At the r2SCAN level, CoNi in R-3m shows a share of the positive part of the expansion at 300 K that modes with a negative Grüneisen parameter cancel, by r2SCAN of 0.00 %, a mean linear thermal expansion at 300 K in the full quasi-harmonic approximation by r2SCAN of 13.0 10⁻⁶/K and a thermal stress on silicon for each kelvin (from the expansion by r2SCAN) of 3.59 MPa/K.